First-principles data

| Compound | Space group | Theory | Result |
|---|---|---|---|
| La2Rh2Zn | Immm | r2SCAN meta-GGA | La 5d projected DOS at the Fermi level (states/eV per La atom) 0.94; La 4f projected DOS at the Fermi level (states/eV per La atom) 0.087; Rh 4d projected DOS at the Fermi level (states/eV per Rh atom) 0.38; Zn 3d projected DOS at the Fermi level (states/eV per Zn atom) 0.014 |
| Nb5 O1 Se1 | Cmmm | r²SCAN+D3(BJ) | ΔH_f -0.7 eV/atom |